Calculated properties

rhombohedral Y₄Pt₃Ag (R-3m, no. 166) by r2SCAN meta-GGA => formation energy relative to the convex hull 50 meV per atom, cohesive energy (E_coh) 5.60 eV per atom, density of states at the Fermi energy 0.58 per eV per atom, bare Sommerfeld coefficient 10.88 mJ/(mol K²), theoretical density 10.03 g/cm3, energy of formation including the spin-orbit interaction -1.027 eV per atom
Sc2Mg3Au2Zn (P-4m2) by r2SCAN meta-GGA => formation energy relative to the convex hull 49 meV per atom, cohesive energy (E_coh) 3.20 eV per atom, density of states at the Fermi energy 0.47 per eV per atom, bare Sommerfeld coefficient 8.88 mJ/(mol K²), theoretical density 6.95 g/cm3, energy of formation including the spin-orbit interaction -0.530 eV per atom
tetragonal Sr₂Rh₄Sn₃Ge (P-4m2, no. 115) by r2SCAN meta-GGA => formation energy relative to the convex hull 56 meV per atom, cohesive energy (E_coh) 4.57 eV per atom, density of states at the Fermi energy 0.47 per eV per atom, bare Sommerfeld coefficient 11.1 mJ/(mol K²), theoretical density 7.87 g/cm3, energy of formation including the spin-orbit interaction -0.663 eV per atom
rhombohedral SrFeF₆ (R-3m, no. 166) by r²SCAN+U => formation energy relative to the convex hull 11 meV per atom, density of states at the Fermi energy 0.32 per eV per atom, bare Sommerfeld coefficient 6.08 mJ/(mol K²), theoretical density 4.26 g/cm3
tetragonal Ni₅Rh₄ (I4/mmm, no. 139) by r2SCAN meta-GGA => formation energy relative to the convex hull 29 meV per atom, cohesive energy (E_coh) 4.98 eV per atom, density of states at the Fermi energy 0.90 per eV per atom, bare Sommerfeld coefficient 19.17 mJ/(mol K²), theoretical density 10.63 g/cm3
tetragonal Cr₂Pt₉In (P4/mmm, no. 123) by r2SCAN meta-GGA => formation energy relative to the convex hull 0.0 meV per atom, cohesive energy (E_coh) 5.41 eV per atom, density of states at the Fermi energy 0.92 per eV per atom, bare Sommerfeld coefficient 26.2 mJ/(mol K²), theoretical density 17.88 g/cm3, energy of formation including the spin-orbit interaction -0.347 eV per atom
orthorhombic Ba₃SnAs₃ (Pnma, no. 62) by r²SCAN+rVV10 => formation energy relative to the convex hull 24 meV per atom, cohesive energy (E_coh) 3.92 eV per atom, density of states at the Fermi energy 0.07 per eV per atom, bare Sommerfeld coefficient 1.12 mJ/(mol K²), theoretical density 5.34 g/cm3, energy of formation including the spin-orbit interaction -1.155 eV per atom
monoclinic BaSr₂In₂Sb₄ (C2/m, no. 12) by r²SCAN+rVV10 => formation energy relative to the convex hull 61 meV per atom, cohesive energy (E_coh) 3.37 eV per atom, density of states at the Fermi energy 0.08 per eV per atom, bare Sommerfeld coefficient 1.80 mJ/(mol K²), theoretical density 5.55 g/cm3, energy of formation including the spin-orbit interaction -0.857 eV per atom
orthorhombic Pd₅Au₆ (Cmmm, no. 65) by r2SCAN meta-GGA => formation energy relative to the convex hull 97 meV per atom, cohesive energy (E_coh) 3.74 eV per atom, density of states at the Fermi energy 0.55 per eV per atom, bare Sommerfeld coefficient 14.2 mJ/(mol K²), theoretical density 15.06 g/cm3, energy of formation including the spin-orbit interaction -0.015 eV per atom
Ba4SnBi (I41/amd) by r2SCAN meta-GGA => formation energy relative to the convex hull 31 meV per atom, cohesive energy (E_coh) 3.14 eV per atom, density of states at the Fermi energy 0.32 per eV per atom, bare Sommerfeld coefficient 4.62 mJ/(mol K²), theoretical density 4.91 g/cm3, energy of formation including the spin-orbit interaction -0.855 eV per atom
CaPtIn6 (P4/mmm) by r2SCAN meta-GGA => formation energy relative to the convex hull 38 meV per atom, cohesive energy (E_coh) 3.19 eV per atom, density of states at the Fermi energy 0.31 per eV per atom, bare Sommerfeld coefficient 5.76 mJ/(mol K²), theoretical density 7.58 g/cm3, energy of formation including the spin-orbit interaction -0.414 eV per atom
monoclinic Ti₅S₂ (C2/c, no. 15) by r2SCAN meta-GGA => formation energy relative to the convex hull 77 meV per atom, cohesive energy (E_coh) 5.16 eV per atom, density of states at the Fermi energy 0.78 per eV per atom, bare Sommerfeld coefficient 12.88 mJ/(mol K²), theoretical density 4.72 g/cm3